Calculated properties

| Compound | Space group | Theory | Remark | Result |
|---|---|---|---|---|
| CoPt5P | #123 | r²SCAN | - | volume of the conventional unit cell (7 atoms) 104.2 Å³ |
| Al7P3SbAs3 | #1 | PET-OMat-S (machine-learned potential) | - | unit cell volume 323.9 Å³; number of atoms in the cell 14; volume per atom 23.14 Å³ |
| In3GaAs2P2 | #160 | PET-OMAD-S (machine-learned potential) | - | unit cell volume (hexagonal axes) 611.0 Å³; number of atoms in the cell 24 |
| Pt4Pb7Sb | #146 | PET-MAD-S 1.6 (machine-learned potential) | - | conventional cell volume (hexagonal axes) 919.3 Å³; number of formula units Z 3 |
| NdPS4 | #142 | r²SCAN | - | conventional cell volume 2337 Å³; number of formula units Z 16; volume per atom 24.34 Å³ |
| Na2SO3 | P21/c | SevenNet-0 (machine-learned potential) | - | unit-cell volume (Z = 4) 326.0 Å³ |
| SO2Cl2 | Fdd2 | rev-vdW-DF2 | doubtful: it relaxed to a cell whose proportions differ from the given one's by over 8% | cell volume V 841.5 Å³; number of atoms in the cell 40 |
| AlGa3Se2S2 | Pm | PET-OMat-S+D3(BJ) (machine-learned potential) | - | unit cell volume 184.1 Å³; number of atoms in the cell 8 |
| Sc2CuAg | #123 | PBEsol | - | volume of the conventional unit cell (Z = 1) 72.28 Å³ |
| ZnAlNOF6 | C2/m | r2SCAN+rVV10 | - | conventional cell volume (Z = 4) 494.8 Å³ |
| potassium trichlorostannate (KSnCl3) | #161 | r2SCAN+rVV10 | - | cell volume V (hexagonal axes) 917.4 Å³; number of atoms in the cell 30; volume per atom 30.58 Å³ |
| rock-salt lanthanum monotelluride | - | WC | - | volume of the unit cell (8 atoms) 261.8 Å³; volume per atom 32.72 Å³ |